DFT results

| Compound | Space group | Case | Theory | Work function φ [eV] |
|---|---|---|---|---|
| cubic BaBi3 | Pm-3m, No. 221 | (100) surface plane | r2SCAN+rVV10 | 4.09 |